{"compound": "CsS(010) [Immm]/Y2GeO5(20-1) [C2/c] junction", "method": "r2SCAN+rVV10 with HSE06 band edges", "valence band offset ΔE_v (positive if lower in Y2GeO5) [eV]": 3.09, "conduction band offset ΔE_c (positive if lower in Y2GeO5) [eV]": -0.0651}
{"compound": "GaMg2La", "space_group": "Cmcm", "method": "r²SCAN", "abs(C_Q) for Mg [MHz]": 1.91, "highest ν_NQR(Mg) [MHz]": 0.541, "principal EFG component V_zz at the Ga site [×10²¹ V/m²]": 5.30, "(V_xx − V_yy)/V_zz at the Ga site": 0.65, "abs(C_Q) for Ga [MHz]": 21.9, "highest ν_NQR(Ga) [MHz]": 11.7}
{"compound": "AgCs2At5", "space_group": "Fmmm", "method": "r2SCAN+rVV10", "energy above the convex hull [meV per atom]": 44, "calculated density [g/cm³]": 6.05, "spin-orbit-corrected formation energy per atom [eV atom⁻¹]": -0.737}
{"compound": "niccolite (NiAs)", "method": "LDA", "remark": "without LO-TO splitting", "ω_max(Γ) [1/cm]": 317}
{"compound": "glassy Zn0.71Ga0.15W0.14O1.355", "method": "r2SCAN+rVV10", "remark": "a learned potential made the glass", "mass density (ρ) [g/cm³]": 5.89}
{"compound": "GaAgP2Se5S", "space_group": "P1", "method": "HSE06+D3", "lowest q = 0 optical phonon frequency ν_opt (minus sign if imaginary) [1/cm]": 27.68}
{"compound": "marcasite-type CoAs2", "method": "HSE06+SOC", "intrinsic Seebeck coefficient along the c axis at 300 K [μV K⁻¹]": -3, "intrinsic Seebeck coefficient along the c axis at 600 K [μV K⁻¹]": -6, "intrinsic Seebeck coefficient along the c axis at 900 K [μV K⁻¹]": -9}
{"compound": "Zn3CdSeTe3", "space_group": "Amm2", "system": "+1% biaxial strain parallel to (010), zero out-of-plane strain", "method": "LDA", "E_strained − E_unstrained [meV per atom]": 2.138, "avg. in-plane stress (+ = tension) [GPa]": 1.233}
{"compound": "ZnPb5Se5Te", "space_group": "P3", "method": "r²SCAN", "average volume per atom [A^3/atom]": 35.1}
{"compound": "FeSe2O5", "space_group": "Pbcn", "method": "r2SCAN+U", "average volume per atom [A^3/atom]": 13.9}
{"compound": "Mg2WMoN4", "space_group": "P-6m2", "method": "r2SCAN shifted to the HSE06 gap", "refractive index extrapolated to infinite wavelength": 3.15, "high-frequency dielectric constant": 9.94, "589 nm refractive index": 3.51, "Δn(λ → ∞)": 0.728, "birefringence Δn at 589 nm": 1.069, "direct absorption onset at α = 1 μm⁻¹ [eV]": 2.29}
{"compound": "CrO3", "space_group": "Ama2", "experimental value": "band gap = 2.0 eV", "method": "GW (G₀W₀@r2SCAN)", "calculated smallest valence-to-conduction band separation at the same k-point [eV]": 4.08, "renormalisation factor Z at the valence-band maximum": 0.69, "Z_CBM": 0.72}